HSE06 hybrid DFT gives NiV2O6 in C2/c a net moment per formula unit of 2.00 μB. r2SCAN meta-GGA predicts that orthorhombic BaW2P2 in Amm2, No. 38 has a net moment per formula unit of 0.00 μB.